DFT results

NaAgReCl<sub>6</sub> [P-31c]
functional: hybrid DFT (HSE06)
calculated minimum vertical gap between the valence and conduction bands: 2.79 eV

Ag<sub>2</sub>MnSnS<sub>4</sub> [I-42m]
functional: hybrid DFT (HSE06)
calculated minimum vertical gap between the valence and conduction bands: 1.53 eV
calculated band gap with SOC: 1.52 eV
expt.: Ag2MnSnS4 (monoclinic): band gap 2.0 eV

strontium calcium orthosilicate (SrCaSiO<sub>4</sub>) [P2<sub>1</sub>/m]
functional: hybrid DFT (HSE06)
calculated minimum vertical gap between the valence and conduction bands: 6.34 eV
calculated band gap with SOC: 6.34 eV

Sr<sub>2</sub>AlVO<sub>6</sub> [Fm-3m]
functional: hybrid DFT (HSE06)
calculated minimum vertical gap between the valence and conduction bands: 2.67 eV
calculated band gap with SOC: 2.58 eV

FeS<sub>6</sub>F<sub>2</sub> [P-1]
functional: r²SCAN+rVV10
calculated minimum vertical gap between the valence and conduction bands: 1.32 eV

Li7Co3Mn2O12 [C2/m]
functional: hybrid DFT (HSE06)
calculated minimum vertical gap between the valence and conduction bands: 3.74 eV

X2-scandium monosilicate [C2/c]
functional: GW (G₀W₀@r²SCAN)
calculated minimum vertical gap between the valence and conduction bands: 7.52 eV
quasiparticle residue at the top of the valence band: 0.77
spectral weight of the quasiparticle peak at the CBM: 0.79

RbLiNbBr6 [P-31c]
functional: hybrid DFT (HSE06)
calculated minimum vertical gap between the valence and conduction bands: 1.57 eV

Li3Ni2(CO3)4 [P1]
functional: hybrid DFT (HSE06)
calculated minimum vertical gap between the valence and conduction bands: 1.63 eV

half-Heusler TiPtGe
functional: HSEsol
calculated minimum vertical gap between the valence and conduction bands: 2.62 eV
calculated band gap with SOC: 1.54 eV
ρ<sub>calc</sub>: 10.27 g cm⁻³
formation energy with respect to competing phases: -220 meV atom⁻¹

columbite-type nickel(II) metavanadate
functional: r²SCAN+U
calculated minimum vertical gap between the valence and conduction bands: 2.31 eV

LuCuO<sub>2</sub> [R-3m]
functional: hybrid DFT (HSE06)
calculated minimum vertical gap between the valence and conduction bands: 4.10 eV